Simulation summary

With DFT-r2SCAN, we obtain for YNi5P2 (Immm, No. 71) an imaginary part of the interband dielectric function at 0.5 eV of 67, an imaginary part of the interband dielectric function at 0.75 eV of 39, an imaginary part of the interband dielectric function at 1 eV of 33, an imaginary part of the interband dielectric function at 1.25 eV of 28, an imaginary part of the interband dielectric function at 1.5 eV of 23 and an imaginary part of the interband dielectric function at 2 eV of 14.

With DFT-r2SCAN, we obtain for Mg2Ni5B2As (P4/mbm, No. 127) an imaginary part of the interband dielectric function at 3 eV of 10 and an imaginary part of the interband dielectric function at 5 eV of 8.6.

Calculations on Cu8Zn2Ga (C2/m, No. 12) with DFT-r2SCAN yield an imaginary part of the interband dielectric function at 3 eV of 9.6 and an imaginary part of the interband dielectric function at 5 eV of 6.2.

Calculations on Ti5Ga11 (P4mm) with DFT-r2SCAN yield an imaginary part of the interband dielectric function at 3 eV of 22 and an imaginary part of the interband dielectric function at 5 eV of 17.

Calculations on SrRh4Si3 (P4/mmm, No. 123) with DFT-r2SCAN yield an imaginary part of the interband dielectric function at 3 eV of 11 and an imaginary part of the interband dielectric function at 5 eV of 7.6.

With DFT-r2SCAN, we obtain for La2Ir2Ga (C2/c, No. 15) an imaginary part of the interband dielectric function at 0.5 eV of 71, an imaginary part of the interband dielectric function at 0.75 eV of 46, an imaginary part of the interband dielectric function at 1 eV of 34, an imaginary part of the interband dielectric function at 1.25 eV of 31, an imaginary part of the interband dielectric function at 1.5 eV of 25 and an imaginary part of the interband dielectric function at 2 eV of 18.

With DFT-r2SCAN, we obtain for Nb5B2As (I4/mcm) an imaginary part of the interband dielectric function at 3 eV of 16 and an imaginary part of the interband dielectric function at 5 eV of 13.

With DFT-r2SCAN, we obtain for La5MgZn4 (P4/mmm) an imaginary part of the interband dielectric function at 3 eV of 8.1 and an imaginary part of the interband dielectric function at 5 eV of 6.0.

With DFT-r2SCAN, we obtain for AlTiN2 (P4/mmm, No. 123) an imaginary part of the interband dielectric function at 0.5 eV of 4.3, an imaginary part of the interband dielectric function at 0.75 eV of 2.5, an imaginary part of the interband dielectric function at 1 eV of 0.89, an imaginary part of the interband dielectric function at 1.25 eV of 0.52, an imaginary part of the interband dielectric function at 1.5 eV of 0.41 and an imaginary part of the interband dielectric function at 2 eV of 0.24.

Calculations on Ca5Al2 (Ibam, No. 72) with DFT-r2SCAN yield an imaginary part of the interband dielectric function at 3 eV of 5.2 and an imaginary part of the interband dielectric function at 5 eV of 3.0.

Calculations on Zr4CN3 (R-3m, No. 166) with DFT-r2SCAN yield an imaginary part of the interband dielectric function at 3 eV of 2.5 and an imaginary part of the interband dielectric function at 5 eV of 7.4.

Calculations on rhodium triantimonide (Im-3, No. 204) with DFT-r2SCAN yield an imaginary part of the interband dielectric function at 3 eV of 25 and an imaginary part of the interband dielectric function at 5 eV of 8.3.